First-principles data

* ErFeNiSi2 (#119): MACE-MPA-0 (machine-learned potential) cell volume (10 atoms) 148.1 Å³
* fcc Ta: vdW-DF cell volume 76.54 Å³, number of atoms in the cell 4
* NbW4Mo5 (P4/mmm): PET-MAD-S 1.6 (machine-learned potential) cell volume (10 atoms) 160.6 Å³
* chalcopyrite GeP2Zn: MS2 cell volume (16 atoms) 315.8 Å³, volume per atom 19.74 Å³
* Co2PdNi (P-6m2): EAM (force field) cell volume 48.73 Å³, number of formula units Z 1
* orthorhombic ZnSiN2 (Pna21): PET-OMat-S (machine-learned potential) cell volume 169.2 Å³, number of atoms in the cell 16, volume per atom 10.57 Å³
* Cu2GaPdZr8 (#89): r²SCAN cell volume (Z = 1) 235.9 Å³
* Fe3Mn2Ni2 (#107): PBEsol (remark: doubtful) cell volume 145.9 Å³, number of formula units Z 2
* In3Ga2Al2P7 (I-4m2): LDA cell volume (28 atoms) 613.5 Å³
* rocksalt ClRb: PBEsol cell volume (Z = 4) 280.1 Å³
* BiF4Na (#166): RPBE cell volume (hexagonal axes, 18 atoms) 298.0 Å³
* rhombohedral Br3Cr: PBE0 cell volume (hexagonal axes, Z = 6) 749.0 Å³
* Cs6MnSb3 (#11): PBE cell volume 935.0 Å³, number of formula units Z 2, volume per atom 46.75 Å³
* D022 VAl3 (I4/mmm): LAK cell volume (Z = 2) 116.9 Å³
* Ti2TaAlC2 (P63/mmc): r²SCAN cell volume 155.9 Å³, number of formula units Z 2, volume per atom 12.99 Å³
* AlBrS (#31): optB88-vdW cell volume (6 atoms) 153.7 Å³
* BaGa2Mg5 (#71): PBEsol cell volume (16 atoms) 392.1 Å³
* CaCuP (#194): r²SCAN cell volume 109.6 Å³, number of formula units Z 2
* CoMgN2Sr (#12): r²SCAN cell volume 320.6 Å³, number of formula units Z 4
* Ti2HfN3 (Immm): PBEsol cell volume (12 atoms) 121.0 Å³, volume per atom 10.08 Å³
* HfTi2Ru3 (P4/mmm): r²SCAN cell volume (6 atoms) 91.44 Å³
* Al3As2P (#186): GFN1-xTB (tight binding) cell volume (12 atoms) 258.1 Å³, volume per atom 21.51 Å³
* CoSiTh (#129): r2SCAN+rVV10 cell volume 112.9 Å³, number of atoms in the cell 6, volume per atom 18.82 Å³
* Rb2TeBr4I2 (I4/m): LDA cell volume 612.2 Å³, number of atoms in the cell 18, volume per atom 34.01 Å³